Calculated properties

NbVO5 [Pnma] by r2SCAN meta-GGA -> unit cell volume (Z = 4) 380.8 Å³, volume per atom 13.60 Å³
In2S2Se [I41md] by r²SCAN+D3(BJ) -> unit cell volume (Z = 4) 605.0 Å³, volume per atom 30.25 Å³